First-principles data

## Cs2Li3Br5 (space group C2/m), S_Br (4-fold site), 1 in 15
LDA results
cell spin magnetic moment: 1 μB
largest local spin magnetic moment μ_spin: 0.414 μB

## GeSb2Te4 (space group R3m), Pd_Sb (site 2 of 2), 1 in 8
LDA results
remark: doubtful
cell spin magnetic moment: 0.013 μB
largest local spin magnetic moment μ_spin: 0.003 μB

## Sr4IrO6 (space group R-3c), Rh_Ir, 1 in 4
r2SCAN+D3(BJ)-ATM results
cell spin magnetic moment: 4 μB
largest local spin magnetic moment μ_spin: 0.702 μB

## RbMgBiCl6 (space group P312), neutral H interstitial, 27-atom cell
PBEsol results
cell spin magnetic moment: 1 μB
largest local spin magnetic moment μ_spin: 0.307 μB

## Ba3PtO4 (space group I4/mmm), neutral V_Ba (4-fold site), 32-atom cell
mBEEF results
cell spin magnetic moment: 2 μB
largest local spin magnetic moment μ_spin: 0.339 μB

## Gd3CoAlS7 (space group P63), neutral S vacancy (site 3 of 3), 24-atom cell
r²SCAN results
cell spin magnetic moment: 46 μB
largest local spin magnetic moment μ_spin: 6.764 μB

## Rb4PbBr6 (space group R-3c), Se_Br, 8.33% Se
LDA results
cell spin magnetic moment: 1 μB
largest local spin magnetic moment μ_spin: 0.560 μB

## Cs4RhO4 (space group I4/m), F_O, 1 in 16
HSE06 results
remark: not the ground state; doubtful: two programs disagree under PBEsol
cell spin magnetic moment: 9 μB

## zircon-type LuVO4 (space group I41/amd), Ga_V, 1 in 6
r2SCAN+rVV10 results
cell spin magnetic moment: 2 μB
largest local spin magnetic moment μ_spin: 0.369 μB

## CsSnSb (space group P63mc), Te substituting for Sb, 1 in 8
LAK results
remark: doubtful: the moment doesn't fit the electron count, so bands are partly filled on this k-mesh
cell spin magnetic moment: 0.666 μB
largest local spin magnetic moment μ_spin: 0.082 μB

## BaUSi2O8 (space group Cmcm), neutral O_i, 24-atom cell
HSE06 results
remark: doubtful
cell spin magnetic moment: 2 μB

## fcc Co, Pb_Co, 1 in 27
r²SCAN results
remark: doubtful
cell spin magnetic moment: 45.99 μB

## CrTi2NbN4 (space group R3m), neutral N interstitial, 32-atom cell
HISS results
remark: doubtful
cell spin magnetic moment: 9.48 μB

## Pb3SnSe2Te2 (space group P4mm), neutral V_Te (next to 6 Pb), 32-atom cell
HSE12 results
remark: doubtful
cell spin magnetic moment: 0.500 μB
largest local spin magnetic moment μ_spin: 0.112 μB

## MnPd14Ga (space group P4/mmm), neutral V_Pd (site 4 of 5), 32-atom cell
HSE06 results
remark: doubtful
cell spin magnetic moment: 15.97 μB

## TiNbF6 (space group Fm-3m), neutral Ti-on-Nb antisite, 32-atom cell
PBEsol results
cell spin magnetic moment: 11 μB
largest local spin magnetic moment μ_spin: 1.065 μB

## CaMnF5 (space group C2/c), Sn_Mn, 1 in 4
r²SCAN results
remark: not the ground state
cell spin magnetic moment: 13 μB
largest local spin magnetic moment μ_spin: 3.832 μB

## In2PAs (space group Pmn21), Ge_In (next to 4 As), 1 in 16
DD-r2SCANH results
remark: doubtful
cell spin magnetic moment: 0.000 μB
largest local spin magnetic moment μ_spin: 0.000 μB

## YScO3 (space group Imma), Ba_Y, 12.5% Ba
LAK results
cell spin magnetic moment: 1 μB
largest local spin magnetic moment μ_spin: 0.586 μB

## VAl4O7 (space group Cmcm), neutral Al vacancy (site 2 of 2), 48-atom cell
mTASK results
cell spin magnetic moment: 9 μB
largest local spin magnetic moment μ_spin: 2.817 μB

## SrCu2O2 (space group I41/amd), P_O, 1 in 20
r²SCAN results
cell spin magnetic moment: 1 μB
largest local spin magnetic moment μ_spin: 0.185 μB

## K3InCl6 (space group R-3), neutral Cu_i, 30-atom cell
TASK results
cell spin magnetic moment: 1 μB
largest local spin magnetic moment μ_spin: 0.327 μB

## MnCoNi6 (space group C2/m), neutral H_i, 32-atom cell
HSE06 results
remark: doubtful: the cells may be in different spin or electronic states, so their differences needn't come from the stated change
cell spin magnetic moment: 42.2 μB

## In3GaAl3N7 (space group Cm), neutral N_i, 42-atom cell
LDA results
cell spin magnetic moment: 1 μB
largest local spin magnetic moment μ_spin: 0.347 μB

## WMoVSe6, neutral v_Se (next to 1 V and 2 W) in a sheet, 27-atom cell
r2SCAN+rVV10 results
cell spin magnetic moment: 3 μB
largest local spin magnetic moment μ_spin: 1.448 μB

## ScAlTiO5 (space group Cmc21), P_O (site 1 of 5), 1 in 30
r²SCAN results
cell spin magnetic moment: 1 μB
largest local spin magnetic moment μ_spin: 0.554 μB

## Rb3OI (space group Pm-3m), S_I, 1 in 8
DD-RSH-CAM results
cell spin magnetic moment: 1 μB
largest local spin magnetic moment μ_spin: 0.163 μB

## BaV2O6 (space group C2/m), neutral v_O (site 2 of 3), 27-atom cell
PBEsol results
cell spin magnetic moment: 2 μB
largest local spin magnetic moment μ_spin: 0.362 μB

## wurtz-stannite Ag2CdSiS4, Sb_Cd, 1 in 4
r²SCAN results
cell spin magnetic moment: 1 μB
largest local spin magnetic moment μ_spin: 0.303 μB

## Cu4Al7NiO16 (space group C2221), middle pair
HSE06 results
remark: doubtful
cell spin magnetic moment: 6 μB
largest local spin magnetic moment μ_spin: 0.884 μB

## defect antifluorite Li6CoO4, Mn_Li (site 2 of 2), 8.33% Mn
LDA+U results
cell spin magnetic moment: 10 μB
largest local spin magnetic moment μ_spin: 3.960 μB

## L12 Ni3Fe, Al_Ni, 1 in 24
r²SCAN results
remark: doubtful
cell spin magnetic moment: 40.32 μB